At the DFT-r2SCAN level, WMoN2 [P3m1] shows a unit cell volume (16 atoms) of 161.7 Å³. According to TM, Rh$_3$Pt [I4/mmm, tetragonal] has a unit cell volume (8 atoms) of 112.4 Å³ and a volume per atom of 14.05 Å³.